Computed values

r2SCAN+rVV10 predicts that C14H17N5 [P-1] has a unit cell volume (72 atoms) of 612.0 Å³ and a volume per atom of 8.500 Å³.